* CuAu-ordered GaAs0.5Sb0.5 (P-4m2), +1.2% (001) biaxial strain: LDA calculated Eg 0.00 eV; vs measured: unstrained GaAs0.5Sb0.5 (alloy, F-43m): band gap 0.81 eV
* ordered ZnS0.5Te0.5 (P3m1): PBEsol (remark: doubtful: the gap is so narrow that the bands may be inverted) harmonic average of the effective mass of holes over crystal directions 0.217 m0